Simulation summary

Formula & Symmetry & Functional & Calculated least direct gap with spin-orbit coupling [eV] \\
\hline
K2PdS4W & Fddd & r²SCAN+rVV10 & 1.31 \\
artroeite (AlF3H2O2Pb) & - & r²SCAN+rVV10 & 4.79 \\